{"formula": "CaLa2Zn", "sg": "#123", "case": "+0.8% biaxial strain in the (100) plane", "xc": "r²SCAN", "lattice parameter c [angstrom]": 9.166, "volumetric mass density [g/cc]": 4.635, "mean NN distance [angstrom]": 3.362, "shortest bond length from Zn to its first coordination sphere [angstrom]": 3.202, "first-shell Zn bond distance (max.) [angstrom]": 3.202, "out-of-plane strain ε⊥ for the (100) orientation [%]": -0.622}